Computed values

nickel(III) chloride (space group R-3)
functional: r2SCAN+rVV10
remark: other calculations of this phase find no net moment
magnetic moment: 1.0 μB per formula unit

Cr4O2SeS (space group Pm)
functional: DFT-r2SCAN
total spin moment per formula unit: 0.00 μB

TaFeAl2 (space group Cm)
functional: DFT-r2SCAN
total spin moment per formula unit: 0.00 μB

gamma-PdCl2 (space group P21/c)
functional: optB86b-vdW
total spin moment: 0.00 μB/formula unit

NpZn2 (space group P6/mmm)
functional: DFT-r2SCAN
net magnetic moment: 0.00 μB per formula unit

neodymium ferrite (space group Pnma)
functional: DFT-HSE06
remark: 4f moments left out
magnetic moment: 0.00 μB/formula unit

Sm2GeO5 (space group Pnma)
functional: DFT-r2SCAN
remark: 4f moments left out
total magnetic moment per formula unit: 0.00 μB

CoCu (space group P-3m1)
functional: DFT-PBE
remark: other calculations of this phase find no net moment
magnetic moment per formula unit: 1.58 μB

manganese tungsten oxide (space group P2/c)
functional: DFT-PBE
remark: other calculations of this phase find no net moment
net moment per formula unit: 5.00 μB

AlFeGa2 (space group Pmn21)
functional: DFT-r2SCAN
net moment: 0.00 μB per formula unit

IrO9Sr3V2 (space group C2/c)
functional: DFT-r2SCAN
remark: another spin order may be lower
net magnetic moment: 1.01 μB per formula unit

Cl3CrF3La (space group Fmm2)
functional: optB86b-vdW+U+SOC
remark: another spin order may be lower
total spin moment: 3.00 μB per formula unit

tetragonal triuranium silicide
functional: DFT-r2SCAN
magnetic moment: 1.61 μB per formula unit

AuI2Tl (space group I4/mcm)
functional: r2SCAN+rVV10
magnetic moment: 0.00 μB per formula unit

rhombohedral Fe17N3Y2
functional: DFT-r2SCAN
magnetic moment: 44.35 μB per formula unit

Ba2LaNbO6 (space group C2/m)
functional: r2SCANh
magnetic moment: 0.00 μB/formula unit

LiMg2Zn3 (space group P63/mmc)
functional: DFT-r2SCAN
total spin moment per formula unit: 0.00 μB

Cu5MnO4 (space group Immm)
functional: r2SCAN+U
net magnetic moment per formula unit: 4.0 μB

Ag6Be3MoSiSnTe12 (space group Cm)
functional: r2SCAN+rVV10
remark: the magnetic order is undecided
magnetic moment: 1.98 μB per formula unit

lead zinc tungstate (space group C2)
functional: DFT-r2SCAN
total magnetic moment: 0.00 μB/formula unit

Co2NiPt (space group P4/mmm)
functional: OFR2
total magnetic moment per formula unit: 4.64 μB

NiAs-type nickel bismuthide (space group P63/mmc)
functional: DFT-PBEsol
net moment: 0.00 μB per formula unit

AlFeLa2O6 (space group P4/mmm)
functional: DFT-r2SCAN
remark: doubtful; another spin order may be lower
total spin moment: 2.50 μB/formula unit

NaZnAs (space group F-43m)
functional: r2SCAN+rVV10
net moment per formula unit: 0.00 μB

AlLa6Sb2 (space group P-62m)
functional: r2SCAN+rVV10
magnetic moment: 6.32 μB/formula unit

S4SnZr (space group P2/m)
functional: r2SCAN+rVV10
magnetic moment per formula unit: 0.00 μB

CeGe3Ir (space group I4mm)
functional: HISS
remark: other calculations of this phase find no net moment
magnetic moment: 0.99 μB/formula unit

Au4C2Ti3 (space group R-3m)
functional: DFT-r2SCAN
magnetic moment: 0.00 μB per formula unit

BFeMn (space group Ima2)
functional: DFT-r2SCAN
magnetic moment per formula unit: 4.8 μB

CoCuHfTi (space group F-43m)
functional: DFT-r2SCAN
magnetic moment per formula unit: 0.09 μB

CCa2Mn2Si2 (space group I4/mmm)
functional: r2SCAN+rVV10
magnetic moment: 0.00 μB per formula unit

AlCoCsF6 (space group Imma)
functional: PBE+U
remark: other calculations of this phase find no net moment
net moment: 3.00 μB per formula unit